1. Pt3Gd5 in #193: r2SCAN meta-GGA modulus of volume elasticity 74 GPa